{"formula": "LuCN2F", "sg": "Cmcm, orthorhombic", "xc": "PET-OMAD-S (machine-learned potential)", "remark": "doubtful: it relaxed to a cell whose proportions differ from the given one's by over 8%", "shear modulus (VRH average) [GPa]": 50.88, "E_Hill [GPa]": 119.8, "polycrystalline Poisson's ratio ν (Hill average)": 0.177, "v_L (polycrystal) [km/s]": 4.378, "S-wave velocity of the polycrystalline material [km/s]": 2.743, "elastic-constant Debye temperature T_D [K]": 398.5}